Computed values

r²SCAN predicts that BaMg4Sn8 in I4/mmm (remark: metallic, and in good metals electrons carry most of the heat) has a ratio of bulk to shear moduli (K/G) of 8.27, a compressional wave velocity of 3.00 km s⁻¹, a transverse sound velocity of 0.97 km s⁻¹, an average acoustic velocity of 1.10 km s⁻¹, a Debye temp. of 110 K and a minimum phonon thermal conductivity of 0.31 W/mK.

r2SCAN with HSE06 band edges predicts that a calcium antisite on the germanium site in CaGe2O5 in Pbam (4h site at (0.11, 0.65, 0.5)) (remark: further charges may be stable) has a ZPL position for electron capture by a center of charge -1 of 2.37 eV, a Franck-Condon shift d_FC for capture of an electron by a center of charge -1 of 1.25 eV, a mean phonon energy E_ph for capture of an electron by the -1 charge state of 66 meV, a HR factor S, lower limit (e⁻ capture, charge state -1) of 18.9, a configuration-coordinate crossing-point barrier for electron capture by the -1 charge state of 0.25 eV and an emission peak energy for radiative electron capture in charge state -1 of 1.12 eV.

PET-OMat-S (machine-learned potential) gives FeMo in Pm-3m (remark: without LO-TO splitting) an ω_max(Γ) of 156 1/cm.

r²SCAN gives TiNb(PO4)3 in R3c an elastic stiffness C11 of 235 GPa, an elastic stiffness C12 of 113 GPa, an elastic stiffness C13 of 80.0 GPa, an elastic stiffness C33 of 74.4 GPa, an elastic stiffness C44 of 53.6 GPa and an elastic stiffness C14 of -11.0 GPa.

GGA-PBEsol gives PbHgS2 in C2/m a magnetic moment of 0.00 μB per atom.

r²SCAN gives CaMnOSe in Pca21 a nearest-neighbour Mn–O distance of 1.97 Å, a nearest-neighbour Ca–O distance of 2.29 Å and a nearest-neighbour Mn–Se distance of 2.62 Å.

r²SCAN predicts that Ag2ScNpO6 in P21/c has a silver electric field gradient (V_zz) of -4.19 ×10²¹ V/m², an EFG asymmetry parameter η at the Ag site of 0.78, a scandium electric field gradient (V_zz) of 0.40 ×10²¹ V/m², an EFG asymmetry parameter η at the Sc site of 0.60, an absolute value of the nuclear quadrupole coupling constant of scandium of 2.13 MHz and a highest nuclear quadrupole resonance frequency of scandium of 0.439 MHz.

GGA-PBEsol gives Hf4VTe4 in I4/m a formation energy from the elements of -0.64 eV per atom.

r2SCAN+rVV10 with HSE06 band edges gives hexagonal MoS2(0001) on Si(100) a VBO (film − the substrate) of -0.229 eV and a CBO (film − the substrate) of 0.101 eV.

r2SCAN with HSE06 band edges gives Th on Ca's site in Ca2ThSi8O20 in I422 (remark: further charges may be stable) a (2+/1+) thermodynamic transition level above the valence band edge of 5.37 eV, a (2+/1+) thermodynamic transition level below the conduction band edge of 1.42 eV, a (1+/0) thermodynamic transition level above the valence band edge of 6.36 eV and a donor ionization energy (1+/0) of 0.43 eV.

HSE gives Zr3Ti3Ge2As in P-62m (biaxially strained by +1% in the (0001) plane) a V/N of 17.9 Å3/atom.

r2SCAN+rVV10 predicts that La2TeI2 in R-3m has a formation energy from the elements of -1.73 eV per atom.